Task: estimate the r2SCAN result for Ga2HfZr (I-4m2) (remark: metallic, and in good metals electrons carry most of the heat).
Answer: bulk over shear modulus 1.51, longitudinal sound speed 5.17 km/s, transverse sound speed 3.06 km/s, mean sound speed 3.39 km/s, Debye temperature 380 K and minimum lattice thermal conductivity 0.89 W/(m K)

Q: What does r2SCAN give for AgPdSrZn (R3m)?
A: The interband ε2 (0.5 eV) is 102, the interband ε2 (0.75 eV) is 52, the interband ε2 (1 eV) is 20, the interband ε2 (1.25 eV) is 9.5, the interband ε2 (1.5 eV) is 5.9 and the interband ε2 (2 eV) is 3.9.

Task: estimate the HSE06 result for BeF5Rb3 (I4/mcm).
Answer: theoretical band gap 8.20 eV

Task: estimate the r2SCAN+rVV10 result for C26H24CoF2N8O10 (P-1).
Answer: net moment 0.04 μB per atom

Task: estimate the r2SCAN result for MgNY3 (R-3c).
Answer: field gradient Vzz (N) 0.06 ×10²¹ V/m², field gradient's asymmetry (N) 0.00, quadrupole coupling size (N) 0.027 MHz and highest NQR line (N) 0.020 MHz

Task: estimate the r2SCAN result for Al5Ba2Zn3 (P-4m2) (remark: metallic, and in good metals electrons carry most of the heat).
Answer: bulk over shear modulus 1.62, longitudinal sound speed 4.67 km/s, transverse sound speed 2.72 km/s, mean sound speed 3.01 km/s, Debye temperature 317 K and minimum lattice thermal conductivity 0.70 W/(m K)

Q: What does r2SCAN+rVV10 with HSE06 band edges give for a silicon-on-aluminum antisite defect in AgAlSe4Si (I-4) (in the growth that favours it most) (remark: further charges may be stable)?
A: The formation energy with Fermi level in mid gap is 0.83 eV.

Task: estimate the r2SCAN result for Ba2BiCmO6 (P2_1/c).
Answer: quadrupole coupling size (Bi) 12.8 MHz and highest NQR line (Bi) 1.96 MHz